With r²SCAN, we obtain for Mo54Ti10W6B30 amorphous alloy (remark: a learned potential made the glass) a states at Fermi level of 0.55 per eV per atom and a bare Sommerfeld coefficient of 1.6 ×10⁻⁴ k_B/K per atom. With PBEsol+DMFT, we obtain for SnMoS4 (Amm2) an electronic heat capacity coefficient γ of 5.256 mJ/(mol K²). Calculations on Ba3TeO6 (P21/c) with r2SCAN, harmonic yield a ratio of the lowest phonon gap's upper edge to its lower (1 if there is no gap) by r2SCAN of 1.07, a zero-point energy by r2SCAN of 53.1 meV per atom and a vibrational entropy at 298 K by r2SCAN of 269 J/(mol K). With r2SCAN, harmonic, we obtain for Zr5Ga2C3 (R-3m) (element: Ga) a ratio of the lowest phonon gap's upper edge to its lower (1 if there is no gap) by r2SCAN of 1.64, a zero-point energy by r2SCAN of 53.2 meV per atom, a vibrational entropy at 298 K by r2SCAN of 250 J/(mol K), a mean frequency of Ga's vibrations by r2SCAN of 113 cm⁻¹, a mean force constant of Ga by r2SCAN of 68 N/m and a root-mean-square displacement of Ga along one axis at 0 K by r2SCAN of 0.0534 Å.